DFT results

We ran r2SCAN meta-GGA on tetragonal LaNiPdAs₂ (space group P4/nmm) and found that its volume of the conventional unit cell is 182.2 Å³ and its number of atoms in the cell is 10.
We ran r2SCAN meta-GGA on hexagonal NaCu₄Te₃ (space group P6̄m2) and found that its unit cell volume is 176.7 Å³ and its number of formula units Z is 1.
When trigonal In₃Al₃N₂Sb₄ (space group P3m1) is calculated with r2SCAN meta-GGA, the unit cell volume is 301.9 Å³ and the number of formula units Z is 1.
When cubic Tl₃AsO₄ (space group P4̄3n) is calculated with r2SCAN meta-GGA, the volume of the unit cell (Z = 2) is 320.6 Å³.
When orthorhombic YbNi (space group Pnma) is calculated with r2SCAN meta-GGA, the conventional cell volume is 157.4 Å³ and the number of formula units Z is 4.
We ran GGA-PBEsol on tetragonal Mg₃Ca (space group I4/mmm) and found that its unit cell volume is 422.2 Å³ and its number of formula units Z is 4.
When monoclinic MgNi₂(SeO₃)₂Cl₂ (space group C2/m) is calculated with r2SCAN+U, the conventional cell volume (26 atoms) is 375.4 Å³ and the volume per atom is 14.44 Å³.
When rhombohedral HfSi₃C₃Sn (space group R3m) is calculated with vdW-DF-cx, the conventional cell volume (hexagonal axes, Z = 3) is 334.0 Å³.
We ran vdW-DF2 on orthorhombic Zr₃Si (space group Pmmn) and found that its cell volume V (8 atoms) is 170.4 Å³.
When Ni2AgCuAl6 (space group P3m1) is calculated with GGA-PBEsol, the unit cell volume is 146.7 Å³, the number of atoms in the cell is 10 and the volume per atom is 14.67 Å³.
We ran GGA-PBEsol on KTaS3 (space group Pm-3m) and found that its cell volume V is 111.5 Å³ and its number of atoms in the cell is 5.
When Nb2WO8 (space group Cm) is calculated with GGA-PBEsol, the cell volume (22 atoms) is 307.7 Å³.
We ran PET-OMAD-S (machine-learned potential) on orthorhombic GaB₄P₄Sb (space group Imm2) and found that its unit cell volume is 283.5 Å³, its number of atoms in the cell is 20 and its volume per atom is 14.18 Å³.
When trigonal Ag₁₈FeN₆Se₅O₁₈ (space group P3) is calculated with r2SCAN meta-GGA, the unit cell volume (Z = 1) is 704.6 Å³.
When cubic TiRu₄Pt (space group F4̄3m) is calculated with GGA-PBEsol, the cell volume V is 352.7 Å³, the number of atoms in the cell is 24 and the volume per atom is 14.69 Å³.
When vacancy-ordered double perovskite Rb2WCl6 (space group Fm-3m) is calculated with GGA-PBEsol, the unit cell volume (36 atoms) is 945.8 Å³ and the volume per atom is 26.27 Å³.
We ran vdW-DF3-opt1 on trigonal Sn₄TiS₄Se₆ (space group P3m1) and found that its volume of the conventional unit cell (Z = 1) is 356.1 Å³.
We ran DFT-LDA on rhombohedral ordered Ta₀.₄Nb₀.₆N (space group R3̄m) and found that its unit cell volume (hexagonal axes, 30 atoms) is 311.4 Å³.
We ran SevenNet-l3i5 (machine-learned potential) on HfVO4 (space group Cmmm) and found that its volume of the conventional unit cell (Z = 2) is 137.8 Å³ and its volume per atom is 11.48 Å³.
When tetragonal LaYNb₄Ru₆ (space group I4/mmm) is calculated with r2SCAN+SOC, the unit cell volume is 423.7 Å³ and the number of formula units Z is 2.
When tetragonal HfWO₄ (space group I4₁md) is calculated with MACE-MPA-0 (machine-learned potential), the unit cell volume (Z = 4) is 301.5 Å³.
When cubic ordered Ba₀.₅Sr₀.₅TiO₃ (space group Fm3̄m) is calculated with RPBE, the unit cell volume (40 atoms) is 520.0 Å³.
We ran r2SCAN meta-GGA on cubic AlF₃ and found that its unit cell volume (Z = 1) is 46.36 Å³.
We ran r2SCAN meta-GGA on hexagonal Y₃Au₇Sn₃ (space group P6₃/m) and found that its unit cell volume is 552.8 Å³ and its number of atoms in the cell is 26.